- ordered MgGe₀.₅Si₀.₅N₂ in Pmn2₁, orthorhombic: evGW0 from r2SCAN least direct gap by evGW0 4.77 eV
- HfSe2S in P21/m: evGW0 from r2SCAN least direct gap by evGW0 1.70 eV